At the DFT-r2SCAN level, Hf2CoCuSn2 in I-42d (element: Sn) shows a main component Vzz of the tin EFG tensor of -4.07 10²¹ V/m² and an asymmetry parameter of the electric field gradient at the tin site of 0.87.